Task: estimate the r2SCAN+U result for Fe2O2(TeO3) (P21/c) (at 600 K).
Answer: 100 × F_cubic/F_harmonic at classical thermal displacements 22, % of heat-carrying phonon scattering from 4ph processes 7 and 100 × κC/(κP + κC) 29

Task: estimate the r2SCAN+U result for monoclinic Mg3MnO2(BO3)2 (C2/m) (absolute temperature 300 K).
Answer: 100 × F_cubic/F_harmonic at classical thermal displacements 13, % of heat-carrying phonon scattering from 4ph processes 5 and 100 × κC/(κP + κC) 2

Task: estimate the r2SCAN meta-GGA result for monoclinic InP3O9 (Cc) (absolute temperature 600 K).
Answer: 100 × F_cubic/F_harmonic at classical thermal displacements 18, % of heat-carrying phonon scattering from 4ph processes 48 and 100 × κC/(κP + κC) 59

Task: estimate the r2SCAN+rVV10 result for tetragonal CuIn4AlSe8 (P-42m) (absolute temperature 300 K).
Answer: 100 × F_cubic/F_harmonic at classical thermal displacements 20, % of heat-carrying phonon scattering from 4ph processes 19 and 100 × κC/(κP + κC) 4